Simulation summary

Calculations on PaFr2OCl5 [I4mm] with r²SCAN+rVV10 shifted to the HSE06 gap yield a long-wavelength index of refraction of 1.71, an electronic part of the relative permittivity (εel) of 2.93, a n at 589 nm of 1.74, an optical birefringence (λ → ∞) of 0.013, a birefringence (λ = 589 nm) of 0.011 and an Abbe coefficient of 43.
With r²SCAN+U, we obtain for NbCrO4 [C2/m] an electron mass parallel to the b-axis of 1.1 m_0, an electron mass in a direction 35° away from the perpendicular to the b–c plane of 2.4 m_0 and a conduction-band effective mass at 35° from the c axis of 5.4 m_0.
Calculations on HfGdLiO4 [Pnma] with r²SCAN+rVV10 yield a ρ_calc of 8.08 g/cm³, a decomposition energy ΔEd (compound minus competing phases) of -1 meV atom⁻¹ and a cohesive energy (E_coh) of 6.93 eV per atom.
With r2SCAN, we obtain for CaNi2GeN [Cmcm] a product of resistivity and electron mean free path along the least favourable axis of 22.1 ×10⁻¹⁶ Ω m² and a transport spin polarization Pt of 39 %.
With r2SCAN, we obtain for Ru2Sb3Te [Pm] a number of 5s electrons per tellurium atom in filled states of 1.8, a Te 5s-band center vs. EF (occupied states) of -12.31 eV, a number of 5p electrons per tellurium atom in filled states of 4.0 and a Te 5p-band center vs. EF (occupied states) of -4.17 eV.
Calculations on HgRb2O2 [I4/mmm] with r2SCAN yield a formation enthalpy of -1.2 eV per atom.
Calculations on AlGaCu2Te4 [I-4] with r²SCAN+rVV10, from the elastic constants yield a polycrystalline longitudinal sound velocity of 4.10 km/s, a vt (polycrystal) of 2.21 km/s and a θD from the elastic constants Cij of 243 K.
With HSEsol, we obtain for VRh2Pt [P4/mmm] (remark: doubtful: the average over energy may be far from the value at the Fermi level itself, and can even change the other way) a density of states N(E) averaged over approximately EF ± 0.2 eV of 0.591 states/eV per atom.
With r²SCAN+rVV10 with HSE06 band edges, we obtain for BaMg2Bi2 (0001) (P-3m1) on CsO (011) (Immm) a VBM of the film relative to the substrate of 0.0918 eV and a CBM of the film relative to the substrate of -2.57 eV.
Calculations on AgPd3Mg2 [P4/mmm] with r2SCAN yield an intraband plasma frequency of 6.55 eV, an rms band velocity at the Fermi level of 10.5 ×10⁵ m/s, a ρ0λ product of 12.6 ×10⁻¹⁶ Ω m², a lowest free-carrier plasma energy of 6.13 eV, a maximum plasma frequency of 7.32 eV and a best-axis ρλ of 10.0 ×10⁻¹⁶ Ω m².
With r²SCAN+U, we obtain for CuKO2(110) surface [Cmcm] a valence band maximum below the vacuum level of 4.1 eV.
With r2SCAN, we obtain for Ca4YO10B3 [Cm] a gravimetric heat capacity at constant volume (298 K) of 0.697 J g⁻¹ K⁻¹.